DFT results

[HSE06] a-Al40O60 (at.%), C substituting for O (remark: this method missed its lab check; a learned potential made the glass): standard deviation over sites of the vertical charge transition level above the VBM, charge +2 to +1 = 0.23 eV, standard deviation over sites of the vertical charge transition level above the VBM, charge +1 to +2 = 0.33 eV, standard deviation over sites of the vertical charge transition level above the VBM, charge -1 to 0 = 0.32 eV, standard deviation over sites of the vertical charge transition level above the VBM, charge -2 to -1 = 0.83 eV